Computed values

[DFT (r2SCAN)] Ti3GaAl2 intermetallic in #65: Ti 3d projected DOS at the Fermi level (states/eV per Ti atom) = 1.20, Ga 4s projected DOS at the Fermi level (states/eV per Ga atom) = 0.009, Ga 4p projected DOS at the Fermi level (states/eV per Ga atom) = 0.17, Al 3p projected DOS at the Fermi level (states/eV per Al atom) = 0.17